Calculated properties

Ta2MoHg in Fm-3m
functional: DFT-LDA
cell volume V: 272.8 Å³
number of formula units Z: 4

MoWS6 in P4mm
functional: GGA-PBE
volume of the conventional unit cell: 263.5 Å³
number of atoms in the cell: 8